Computed values

With DFT (r2SCAN), we obtain for cerussite (lead carbonate) (Pnma, no. 62) a specific isochoric heat capacity cv at T = 298 K of 0.313 kJ/(kg K).
With PBEsol with spin–orbit coupling, we obtain for Heusler MgNi2Sb an energy below which phonons contribute half of the electrical resistivity at 77 K of 8.2 meV.
With DFT (r2SCAN), we obtain for Ag1 In8 Pt6 (R-3, no. 148) a formation energy from the elements of -0.55 eV/atom.
With r²SCAN+rVV10, we obtain for C7H3ClN4 (P21/c, no. 14) a conduction-band density-of-states effective mass of 5.5 m₀, a CB effective density of states at 300 K of 3.2e+20 per cm³, an energy separation to the next conduction band of 0.00 eV, an effective mass (holes) of 3.0 m₀, a density-of-states mass md* for holes of 3.4 m₀ and a valence-band effective DOS at 300 K of 1.5e+20 per cm³.